DFT results

| Compound | Symmetry | Theory | Result |
|---|---|---|---|
| ordered Rb2KAs0.75P0.25 | Imm2, no. 44 | DFT-PBEsol | volume of the unit cell 1251 Å³; number of atoms in the cell 32 |
| GeIr2O7 | C2/c, no. 15 | r2SCAN+rVV10 | volume of the unit cell (40 atoms) 403.2 Å³; volume per atom 10.08 Å³ |
| Ga2In4Se3S3 | Cm, no. 8 | PET-OMat-S+D3(BJ) (machine-learned potential) | volume of the unit cell 586.0 Å³; number of formula units Z 2 |
| Ru4MoHf5 | P4/mmm, no. 123 | DFT-PBEsol | volume of the unit cell 167.6 Å³; number of atoms in the cell 10; volume per atom 16.76 Å³ |
| HfPbGe4O12 | C2/m, no. 12 | r2SCAN+rVV10 | volume of the unit cell 376.9 Å³; number of formula units Z 2; volume per atom 10.47 Å³ |
| Ir3La2Ge | R-3m, no. 166 | DFT-r2SCAN | volume of the unit cell (hexagonal axes, 18 atoms) 344.3 Å³; volume per atom 19.13 Å³ |
| MoBaO3 | P4/mmm, no. 123 | r2SCAN+U | volume of the unit cell (5 atoms) 67.80 Å³ |
| BeCo6Si12 | Cm, no. 8 | DFT-r2SCAN | volume of the unit cell (38 atoms) 457.1 Å³ |
| SiSn | Cm, no. 8 | PET-OMAD-S (machine-learned potential) | volume of the unit cell 318.2 Å³; number of formula units Z 6 |
| Al2Cu3Sr | P6/mmm, no. 191 | DFT-PBEsol | volume of the unit cell 100.3 Å³; number of atoms in the cell 6 |
| Na4Sr2SeS3 | Cm, no. 8 | DFT-r2SCAN | volume of the unit cell 506.6 Å³; number of formula units Z 2 |
| C8H10MnN4O6 | P21/c, no. 14 | r2SCAN+rVV10 | volume of the unit cell (Z = 2) 528.4 Å³; volume per atom 9.110 Å³ |